DFT results

r2SCAN meta-GGA predicts that SrAg4Ga2 (space group P42/mnm) has a colour CIELAB (L*) of 85, a colour CIELAB (a*) of 0.00, a colour CIELAB (b*) of 2 and a colour CIELAB (C*) of 2.
r2SCAN meta-GGA predicts that Sr2Ca2Pd3 (space group C2/m) has a colour CIELAB (L*) of 75, a colour CIELAB (a*) of 3, a colour CIELAB (b*) of 9 and a colour CIELAB (C*) of 10.
r2SCAN meta-GGA gives CaPt2As2 (space group P4/nmm) a colour CIELAB (L*) of 74, a colour CIELAB (a*) of 5, a colour CIELAB (b*) of 9 and a colour CIELAB (C*) of 10.
r2SCAN meta-GGA gives YTaN2 (space group R-3m) a colour CIELAB (L*) of 90, a colour CIELAB (a*) of -2, a colour CIELAB (b*) of 11 and a colour CIELAB (C*) of 12.